Computed values

Within HSE06, Fe2O5P (space group C2/c) is found to have a volume of the conventional unit cell of 358.1 Å³ and a number of formula units Z of 4.
Within HSEsol, Na2Be2AsP (space group Pmma) is found to have a volume of the conventional unit cell of 211.0 Å³, a number of atoms in the cell of 12 and a volume per atom of 17.58 Å³.
PbBi4Te7 (space group P-3m1) was studied in r²SCAN+rVV10, where its volume of the conventional unit cell equals 418.1 Å³, its number of formula units Z equals 1 and its volume per atom equals 34.84 Å³.
ErPt6Ga intermetallic (space group P4/mmm) was studied in r2SCAN, where its volume of the conventional unit cell (8 atoms) equals 127.2 Å³.
Within r²SCAN+rVV10, AlGaAsP (space group R3m) is found to have a volume of the conventional unit cell (hexagonal axes) of 257.2 Å³, a number of formula units Z of 3 and a volume per atom of 21.43 Å³.
ScAlCO (space group P63mc) was studied in r2SCAN, where its volume of the conventional unit cell equals 92.80 Å³ and its number of atoms in the cell equals 8.
LiAgCO3 (space group Cc) was studied in revPBE, where its volume of the conventional unit cell (24 atoms) equals 298.9 Å³.
Within AM05, Ti4N3O (space group Cmmm) is found to have a volume of the conventional unit cell (16 atoms) of 151.2 Å³.